S$_{3}$Sr (P$\bar{4}$2$_{1}$m) by derived from HSE06 and from an estimate of the branch point (r2SCAN) -> shifted height of the branch point above the valence-band top 1.024 eV